Computed values

PET-OMat-S (machine-learned potential) run on Ga3Al2P2Sb3 (Cm) finished: unit cell volume = 519.9 Å³, number of formula units Z = 2
r²SCAN+rVV10 run on AsAuCaSr (F-43m, #216) finished: unit cell volume = 402.2 Å³, number of formula units Z = 4
PET-OMat-S (machine-learned potential) run on Ca5O6Zn (P-6m2, #187) finished: unit cell volume (12 atoms) = 192.4 Å³
DFT (PBEsol) run on LiInS2 (P3m1) finished: unit cell volume = 89.96 Å³, number of atoms in the cell = 4, volume per atom = 22.49 Å³
r2SCAN meta-GGA run on Mg2PdY3 (P4/mmm, #123) finished: unit cell volume = 152.2 Å³, number of formula units Z = 1, volume per atom = 25.36 Å³
SCAN+rVV10 run on V-phase AlSc2Si2 finished: unit cell volume = 172.2 Å³, number of formula units Z = 2
r2SCAN meta-GGA run on Cr3GaN (P-4m2, #115) finished: unit cell volume = 62.70 Å³, number of formula units Z = 1
r2SCAN meta-GGA run on Ca2CdS3 (Fdd2, #43) finished: unit cell volume (96 atoms) = 2789 Å³
DFT-LDA run on AgAuMg2 (Fm-3m, #225) finished: unit cell volume (16 atoms) = 267.0 Å³
r2SCAN meta-GGA run on P2Ru2TiW (P2_1/m, #11) finished: unit cell volume (Z = 2) = 162.6 Å³, volume per atom = 13.55 Å³
vdW-DF3-opt2 run on Ba3SeTe2 (Immm) finished: unit cell volume = 485.8 Å³, number of formula units Z = 2
DFT (PBEsol) run on scotlandite (O3PbS) finished: unit cell volume (Z = 2) = 144.9 Å³
PBEsol+D3 run on Al2HgTe4 (C2, #5) finished: unit cell volume (Z = 2) = 432.0 Å³, volume per atom = 30.86 Å³
vdW-DF-cx run on Mo2N (I4_1/amd, #141) finished: unit cell volume (Z = 4) = 142.1 Å³
HSE06 hybrid DFT run on AgCaMgY (F-43m, #216) finished: unit cell volume = 428.9 Å³, number of atoms in the cell = 16
DFT (PBEsol) run on Ga3AlNAs3 (Pm) finished: unit cell volume (Z = 1) = 152.7 Å³
DFT (PBE) run on CeP12Ru4 (Im-3, #204) finished: unit cell volume = 533.2 Å³, number of atoms in the cell = 34
DFT (PBEsol) run on Ac2CuGa (Fm-3m, #225) finished: unit cell volume = 439.4 Å³, number of formula units Z = 4
r2SCAN meta-GGA run on Ba4LaO30Ta10 (Imm2, #44) finished: unit cell volume = 1241 Å³, number of formula units Z = 2
MS-B86bl run on BPd2 (I4/mcm, #140) finished: unit cell volume (Z = 4) = 139.6 Å³
PBE+D3(BJ) run on O5S3W4 (Cm, #8) finished: unit cell volume = 347.3 Å³, number of atoms in the cell = 24
r2SCAN meta-GGA run on AlRu (Pm, #6) finished: unit cell volume = 109.4 Å³, number of atoms in the cell = 8
r2SCAN meta-GGA run on IrNi2Re2 (Cmcm, #63) finished: unit cell volume = 258.0 Å³, number of atoms in the cell = 20
DFT (PBE) run on AlLa2O6Sc (R-3, #148) finished: unit cell volume (hexagonal axes, 30 atoms) = 369.5 Å³